| formula | space group | theory | remark | lowest zone-center optical phonon frequency (negative if imaginary) [cm⁻¹] |
|---|---|---|---|---|
| BaSr2Fe2O6 (barium strontium iron oxide) | #139 | GGA-PBEsol | not the ground state | 84.11 |